First-principles data

We ran r2SCAN + spin-orbit coupling on Ge7Si9 in P1 and found that its spin-orbit split-off energy is 0.16 eV, its energy separation of the spin-split valence bands is 0.00 meV and its conduction-electron spin splitting is 0.00 meV.